Computed values

PBEsol run on Ru2Co3Ni (Pm) (remark: another spin order may be lower) finished: total spin moment = 4.30 μB per formula unit
r2SCAN+rVV10 run on tetragonal BiThTe (P4/nmm) finished: total spin moment = 0.00 μB per formula unit
r2SCAN run on orthorhombic LuYRh₂ (Amm2) finished: total spin moment = 0.00 μB per formula unit
r2SCANh run on tetragonal Sn₄GeSbI (I4̄m2) finished: total spin moment = 0.00 μB per formula unit
r2SCAN run on hexagonal Co₆NiPt (P6̄m2) finished: total spin moment = 12.05 μB per formula unit
r2SCAN+U run on monoclinic BeCo₂₃O₂₄ (Cm) finished: total spin moment = 3.00 μB per formula unit
r2SCAN+rVV10 run on tetragonal FeGa₂Ge (P4₂nm) finished: total spin moment = 0.00 μB per formula unit
r2SCAN+rVV10 run on monoclinic K₂CdSnO₄ (C2) finished: total spin moment = 0.00 μB per formula unit